Task: estimate the r²SCAN result for calcium-ferrite-type CaGa2O4 (Pnma).
Answer: first-step gravimetric water uptake from ice, relative to the starting solid 4.4 %